Computed values

[r2SCAN] Na₃LiZr₂Se₆ (C2/m, #12): V_zz at the Li nucleus = 0.00 ×10²¹ V/m², V_zz at the Zr nucleus = -0.55 ×10²¹ V/m², Zr quadrupolar asymmetry parameter η_Q = 0.24, absolute value of eQV_zz/h at the zirconium nucleus = 2.32 MHz, highest NQR transition frequency for Zr = 0.689 MHz
[HSE06] PbBiVO5 (P-1): calculated lowest direct bandgap = 4.06 eV, calculated E_gap with SO coupling = 3.82 eV, calculated min. direct gap (incl. SOC) = 3.91 eV
[r2SCAN] Sr2CoN2 (I4/mmm), (001) surface, ending in Sr over N: surface energy = 0.70 J/m2
[r2SCAN] Yb₇Al₅Ge₈ (C2/m, #12): formation energy = -0.67 eV atom⁻¹
[r2SCAN+rVV10] CsAuAl₂Br₈ (R-3, #148): mean atomic volume = 31.2 Å³/atom
[LDA] Hg₃CdSe₂Te₂ (Pmm2, #25) (remark: doubtful: it includes the strain energy of another functional's geometry): formation energy = -0.22 eV atom⁻¹
[HSE06] MoPt₂ (Immm, #71), (010) in-plane biaxial strain of +2%, no out-of-plane cell relaxation: density of states N(E) averaged over approximately E_F ± 0.2 eV = 0.504 states/eV per atom, Fermi-surface average of v_F = 6.155 10⁵ m/s, E_strained − E_unstrained = 23.25 meV atom⁻¹, half-trace of the in-plane stress tensor (compression negative) = 11.88 GPa
[PET-OMat-S (machine-learned potential)] CaAg₅ (F-43m, #216): mean atomic volume = 20.5 Å³/atom